Calculated properties

BeSc2P2Te (P-6m2, #187) by DFT-PBEsol → volume of the unit cell (Z = 1) 140.7 Å³
β-lead difluoride by DFT-PBEsol → volume of the conventional unit cell (12 atoms) 204.6 Å³, volume per atom 17.05 Å³
Mg8Ta3NbN12 (P1, #1) by DFT-r2SCAN → volume of the conventional unit cell 250.8 Å³, number of formula units Z 1
Na6P2O5S3 (P1, #1) by r2SCAN+rVV10 → unit-cell volume 258.9 Å³, number of atoms in the cell 16